Computed values

Calculations on ReNi$_{2}$ in Cmcm, orthorhombic with SevenNet-0 (machine-learned potential) yield a cell volume V of 145.8 Å³, a number of atoms in the cell of 12 and a volume per atom of 12.15 Å³.
With PBEsol, we obtain for Ti$_{2}$NbPd$_{8}$ in C2/m, monoclinic a cell volume V (22 atoms) of 326.5 Å³ and a volume per atom of 14.84 Å³.
Calculations on MgMoRuIr in F$\bar{4}$3m, cubic with LDA yield a cell volume V (16 atoms) of 228.2 Å³ and a volume per atom of 14.26 Å³.
Calculations on EuCl$_{2}$ in Fm$\bar{3}$m, cubic with SevenNet-l3i5 (machine-learned potential) yield a cell volume V (Z = 4) of 338.8 Å³.